DFT results

Formula & Space group & Method & Result \\
\hline
AgScPBr & R3m & r2SCAN & unit-cell volume (hexagonal axes) 274.4 Å³; number of atoms in the cell 12 \\
hexagonal Fe6GeSi & P-6m2 & r2SCAN & unit cell volume 95.12 Å³; number of atoms in the cell 8; volume per atom 11.89 Å³ \\
monoclinic Na2CuCl4 & C2/m & r2SCAN & cell volume V (14 atoms) 332.8 Å³; volume per atom 23.77 Å³ \\
Sc3Ag3TeSe5 & P31m & PET-MAD-S 1.6+D3(BJ) (machine-learned potential) & volume of the unit cell (12 atoms) 266.2 Å³ \\